r2SCAN predicts that LiSr3TaO6 in R-3c has a band gap's slope at 300 K (by vibrations at a fixed lattice) of -0.70 meV/K, a band gap's zero point shift (by vibrations at a fixed lattice) of -559 meV and a band gap's shift at 300 K (by vibrations at a fixed lattice) of -665 meV.
r2SCAN gives Hf3O8Zr in P1 a band gap's slope at 300 K (by thermal expansion) of -0.04 meV/K, a band gap's zero point shift (by thermal expansion) of -16 meV and a band gap's shift at 300 K (by thermal expansion) of -23 meV.